{"compound": "Ba₂SrO₃", "space_group": "No. 71", "method": "r²SCAN", "unit cell volume (Z = 2) [Å³]": 238.7}
{"compound": "Mo2SSe3", "space_group": "P-1", "method": "r²SCAN+rVV10", "unit-cell volume [Å³]": 249.3, "number of atoms in the cell": 12}
{"compound": "Co₂VO₅", "space_group": "No. 12", "method": "r²SCAN+U", "unit cell volume [Å³]": 399.0, "number of formula units Z": 4}
{"compound": "orthorhombic YFeO₃", "space_group": "No. 62", "method": "GGA-PBE", "volume of the unit cell (20 atoms) [Å³]": 228.4}